{"formula": "SrRh2P2", "sg": "I4/mmm, no. 139", "xc": "DFT (r2SCAN)", "energy above the convex hull [meV atom⁻¹]": 50, "atomization energy per atom [eV/atom]": 4.94, "total DOS at the Fermi energy [per eV per atom]": 0.56, "γ_bare [mJ/(mol K²)]": 6.60, "volumetric mass density [g cm⁻³]": 6.40}
{"formula": "MgHf4N5", "sg": "I4/m, no. 87", "xc": "DFT (r2SCAN)", "energy above the convex hull [meV atom⁻¹]": 17, "atomization energy per atom [eV/atom]": 6.94, "total DOS at the Fermi energy [per eV per atom]": 0.19, "γ_bare [mJ/(mol K²)]": 4.4, "volumetric mass density [g cm⁻³]": 11.84, "formation enthalpy with spin-orbit coupling [eV/atom]": -1.823}
{"formula": "FeGaIrO6", "sg": "P-31c, no. 163", "xc": "r2SCAN+U", "heat capacity at constant volume (50 K) [J/(mol K)]": 18.9, "heat capacity at constant volume (100 K) [J/(mol K)]": 59.4, "heat capacity at constant volume (200 K) [J/(mol K)]": 127.8, "heat capacity at constant volume (298 K) [J/(mol K)]": 166.5, "heat capacity at constant volume (600 K) [J/(mol K)]": 207.0, "heat capacity at constant volume (1000 K) [J/(mol K)]": 217.8}
{"formula": "amorphous 62.6SiO2·25.7ZrO2·11.7B2O3", "xc": "r2SCAN+rVV10", "remark": "a learned potential made the glass", "vibrational entropy at 300 K [k_B per atom]": 1.85, "phonon zero-point energy [meV atom⁻¹]": 100}
{"formula": "Zr5Sn2Ge2", "sg": "Cmce, no. 64", "xc": "DFT (r2SCAN)", "energy above the convex hull [meV atom⁻¹]": 84, "atomization energy per atom [eV/atom]": 5.49, "total DOS at the Fermi energy [per eV per atom]": 0.62, "γ_bare [mJ/(mol K²)]": 13.23, "volumetric mass density [g cm⁻³]": 7.20, "formation enthalpy with spin-orbit coupling [eV/atom]": -0.743}
{"formula": "ScMg6Zn6", "sg": "Immm, no. 71", "xc": "DFT (r2SCAN)", "energy above the convex hull [meV atom⁻¹]": 43, "atomization energy per atom [eV/atom]": 1.91, "total DOS at the Fermi energy [per eV per atom]": 0.26, "γ_bare [mJ/(mol K²)]": 7.9, "volumetric mass density [g cm⁻³]": 4.18}
{"formula": "Ba6Sr3Zn", "sg": "P2_1/m, no. 11", "xc": "DFT (r2SCAN)", "energy above the convex hull [meV atom⁻¹]": 65, "atomization energy per atom [eV/atom]": 1.90, "total DOS at the Fermi energy [per eV per atom]": 0.79, "γ_bare [mJ/(mol K²)]": 18.7, "volumetric mass density [g cm⁻³]": 3.34}
{"formula": "Rb3Ag2VBr9", "sg": "P-3m1, no. 164", "xc": "r2SCAN+U+rVV10", "energy above the convex hull [meV atom⁻¹]": 28, "total DOS at the Fermi energy [per eV per atom]": 0.16, "γ_bare [mJ/(mol K²)]": 5.5, "volumetric mass density [g cm⁻³]": 4.52}